## orthorhombic Cu3Ba2S5 in Cmmm
PET-MAD-S 1.6 (machine-learned potential) results
remark: without LO-TO splitting
highest phonon wavenumber at q = 0 (without LO–TO splitting): 357 cm⁻¹

## orthorhombic SrKPS4 in Pnma
r2SCAN+rVV10 results
remark: without LO-TO splitting
highest phonon wavenumber at q = 0 (without LO–TO splitting): 587 cm⁻¹

## monoclinic HgMg5O6 in C2/m
SevenNet-l3i5 (machine-learned potential) results
remark: without LO-TO splitting
highest phonon wavenumber at q = 0 (without LO–TO splitting): 564 cm⁻¹

## tetragonal NbAlO4 in I4_1md
DFT-r2SCAN results
remark: without LO-TO splitting
highest phonon wavenumber at q = 0 (without LO–TO splitting): 866 cm⁻¹